Calculated properties

r²SCAN+rVV10 gives the cubic CsF (100)/cubic BaF<sub>2</sub> (110) interface a work of separation per unit area of 0.574 J m⁻², a shortest film–substrate distance of 2.69 Å and an interfacial dipole of -0.306 eV.
r²SCAN+rVV10 gives P63/mmc Ti(0001) on C2/c CaAl4O7(11-1) a shortest film–substrate distance of 2.03 Å.
HSE06 predicts that Cs<sub>3</sub>La<sub>2</sub>NpS<sub>6</sub> (C2/m, #12) has a calculated direct band gap of 1.98 eV.
r²SCAN+rVV10 gives the cubic TmMg (110)/olivine-type Ca<sub>2</sub>GeO<sub>4</sub> (010) interface (remark: this method failed a lab check: work of separation) a work of separation per unit area of 1.34 J m⁻².
r²SCAN with HSE06 band edges predicts that Ni replacing Sc in SrCuScSe<sub>3</sub> (P2<sub>1</sub>/m, #11) (growth conditions giving the lowest defect formation energy) (remark: further charges may be stable) has a formation energy at the VBM for charge state -1 of 1.23 eV, a formation energy at the VBM for charge state -2 of 2.89 eV and a formation energy at the VBM for charge state -3 of 4.51 eV.
r²SCAN gives ScTi<sub>5</sub>Ga<sub>3</sub> (P6<sub>3</sub>/mcm, #193) a paramagnetic Curie temperature θ<sub>p</sub> of 10 K.
r²SCAN predicts that Ba<sub>2</sub>MgGa<sub>3</sub> (Cm, #8) has a reflectivity (450 nm) of 59 %, a reflectivity (550 nm) of 56 %, a reflectivity (633 nm) of 53 % and a reflectivity (650 nm) of 53 %.
r²SCAN predicts that Si<sub>19</sub>Te<sub>8</sub> (R3c, #161) has a ρ<sub>calc</sub> of 4.40 g/cm³.
r²SCAN gives FePdSb<sub>6</sub> (C2/m, #12) an average partial charge on iron by Bader partitioning of -0.09 e, an average partial charge on palladium by Bader partitioning of -0.55 e and an average partial charge on antimony by Bader partitioning of 0.11 e.
PBEsol gives Na<sub>2</sub>PdF<sub>6</sub> (P-3m1, #164) a wavenumber of the lowest-lying optical phonon at the Brillouin zone centre (negative if imaginary) of -110.1 cm⁻¹, a relative permittivity ε<sub>r</sub> (electronic contribution, averaged over directions) of 2.604, a polarization-averaged long-wavelength refractive index of 1.614 and a signed birefringence (n<sub>ε</sub> − n<sub>ω</sub>) of -0.089.
PBEsol predicts that BaMn<sub>3</sub>O<sub>4</sub> (Cmmm, #65) has a formation energy per atom of -1.67 eV per atom.
r²SCAN+rVV10 gives C<sub>9</sub>H<sub>14</sub>N<sub>3</sub>O<sub>10</sub>S<sub>3</sub>Sm (P-1, #2) a stiffness coefficient c<sub>45</sub> of 3.7 GPa, a stiffness coefficient c<sub>46</sub> of 2.6 GPa and a stiffness coefficient c<sub>56</sub> of 1.6 GPa.
r²SCAN shifted to the HSE06 gap gives EuP6N12H4 (Fmm2) a zero-frequency electronic refractive index of 1.87, a clamped-ion dielectric permittivity ε(∞) of 3.49, a refractive index at a wavelength of 589 nm of 1.90, a long-wavelength Δn of 0.004, a birefringence at 589 nm of 0.002 and an Abbe number of 36.
PBEsol gives Rh<sub>4</sub>PtSi<sub>2</sub> (R-3m, #166) a wavenumber of the lowest-lying optical phonon at the Brillouin zone centre (negative if imaginary) of 124.1 cm⁻¹.
r²SCAN predicts that CuAu (Imma) has an interband ε<sub>2</sub> at 3 eV of 7.0 and an interband ε<sub>2</sub> at 5 eV of 4.8.
r²SCAN with spin–orbit coupling gives mobile holes (h⁺) in Sr<sub>3</sub>O(CO<sub>4</sub>) (I4/mcm, #140) a Seebeck coefficient at 300 K and a carrier concentration of 1e+18 cm⁻³ of 575 μV/K, a Seebeck coefficient at 300 K and a carrier concentration of 1e+19 cm⁻³ of 379 μV/K, a Seebeck coefficient at 300 K and a carrier concentration of 1e+20 cm⁻³ of 203 μV/K and a Seebeck coefficient at 300 K and a carrier concentration of 1e+21 cm⁻³ of 99 μV/K.